Calculated properties

* La3Al3Sn2 [Cmcm]: DFT-r2SCAN unit cell volume 900.2 Å³, number of atoms in the cell 32
* Hg2WO4 [C2/c]: r2SCAN+D4 unit cell volume 452.2 Å³, number of atoms in the cell 28
* K4CoMo4O15 [P-3]: r2SCAN+U unit cell volume (Z = 2) 749.8 Å³
* AgAuSn8 [C222]: DFT-PBEsol unit cell volume (20 atoms) 497.6 Å³
* LaHO [Pnma]: vdW-DF-cx unit cell volume (12 atoms) 172.7 Å³
* Ca3NBi [P63/mmc]: r2SCAN50 unit cell volume 247.7 Å³, number of atoms in the cell 10, volume per atom 24.77 Å³
* RbTaO3 [Pm-3m]: CHGNet 0.3.0 (machine-learned potential) unit cell volume (Z = 1) 67.41 Å³, volume per atom 13.48 Å³
* Ba2LaBiO6 [Fm-3m]: WC unit cell volume 683.7 Å³, number of formula units Z 4